Calculated properties

Formula  Space group  Theory  Superconducting Tc at mu* = 0.10 in the absence of 4f moments [K]  Superconducting Tc at mu* = 0.16 in the absence of 4f moments [K]
HoZn3  Pnma, orthorhombic  DFT (r2SCAN)  0.64  0.10
DyAl3  P6_3/mmc, hexagonal  DFT (r2SCAN)  0.00  0.00